Simulation summary

MnGe2I6 (C2/m) by HISS (remark: another spin order may be lower) -> magnetic moment per formula unit 5.00 μB
NpS$_2$Cl$_2$ (C2/m) by r2SCAN+rVV10 -> magnetic moment per formula unit 0.00 μB
Nb$_2$Co$_2$Zn (Immm) by r2SCAN -> magnetic moment per formula unit 0.00 μB
AcTaO4 (C2/c) by r2SCAN+rVV10 -> magnetic moment per formula unit 0.00 μB
NaNi$_4$H$_7$ (I4/mmm) by r2SCAN -> magnetic moment per formula unit 0.00 μB
BaMg$_5$Pd$_2$ (Immm) by r2SCAN+rVV10 -> magnetic moment per formula unit 0.00 μB
MnRhSb6 (C2/m) by r2SCAN -> magnetic moment per formula unit 0.00 μB
MnPdNi$_5$ (Imm2) by PBEsol (remark: another spin order may be lower) -> magnetic moment per formula unit 6.85 μB
Co$_2$Sn$_{13}$ (P$\bar{1}$) by r2SCAN+rVV10 -> magnetic moment per formula unit 0.00 μB
W$_7$Tc$_5$Zn$_2$Si$_{22}$ (Cmmm) by r2SCAN -> magnetic moment per formula unit 0.00 μB
Y$_5$Re$_2$O$_{12}$ (C2/m) by r2SCAN (remark: the magnetic order is undecided) -> magnetic moment per formula unit 1.00 μB
manganese(II) tantalate (C2/m) by r2SCAN50 (remark: other calculations of this phase find no net moment) -> magnetic moment per formula unit 5.00 μB
Np$_2$SO (P4/mmm) by r2SCAN (remark: another spin order may be lower) -> magnetic moment per formula unit 8.73 μB
Li$_{10}$Sc$_3$TeBr$_{17}$ (I4/mcm) by r2SCAN -> magnetic moment per formula unit 0.00 μB
HfTaRe (P4/nmm) by r2SCAN (remark: the magnetic order is undecided) -> magnetic moment per formula unit 0.00 μB
Re$_{10}$Ga$_{11}$Si$_9$ (P4) by r2SCAN -> magnetic moment per formula unit 0.00 μB